Simulation summary

Compound, Space group, Functional, Remark, Total spin moment per formula unit [μB]
Zn2GeSiAs4, I-4, r²SCAN+rVV10, -, 0.00
Hf2ThS6, "P-31m, No. 162", r²SCAN+rVV10, -, 0.00
Zr2AlSiTe2, "P-4m2, No. 115", r²SCAN+rVV10, -, 0.00
HfCrAlC, P63mc, LDA, -, 0.00
CrB-type PdZr, -, r²SCAN, -, 0.00
CoMnSb, "P4/nmm, No. 129", r²SCAN, -, 5.08
MgBa3Te2S3, "Imm2, No. 44", r²SCAN+rVV10, -, 0.00
TcNbZr, "I4mm, No. 107", r²SCAN, -, 0.00
Fe2CuSe4, "C2/m, No. 12", PBEsol, another spin order may be lower, 1.56
CsCl-type DyMg, -, PBE, other calculations of this phase find no net moment, 5.58
Zr21S8, "I4/m, No. 87", r²SCAN, -, 0.00
CdPrRbS3, "Cmcm, No. 63", r²SCAN+rVV10, 4f moments left out, 0.00
BaLi2Na2Te3, "P4mm, No. 99", HSEsol, -, 0.00
PdIn2, Fm-3m, r²SCAN, -, 0.00
Cr2ScYSi2C, "Cm, No. 8", r²SCAN, -, 0.00
NaCaLaCl6, P3, r²SCAN, -, 0.00